Computed values

## C4H3O2N2I (P21)
r2SCAN+rVV10 results
electric field gradient Vzz at I: 118 ×10²¹ V/m²
EFG asymmetry (I): 0.10
magnitude of the I quadrupole coupling constant: 1965 MHz
highest NQR transition frequency for I: 588 MHz

## Ca₂PtIn (#38)
r²SCAN results
Fermi-level DOS including spin-orbit effects: 0.53 per eV per atom